[r2SCAN meta-GGA] SrTi(BO3)2 [R-3]: Frohlich constant for electrons = 5.82, Frohlich coupling strength for holes = 4.19, polaron binding energy for holes = 334 meV, effective LO phonon energy ħω_LO = 77 meV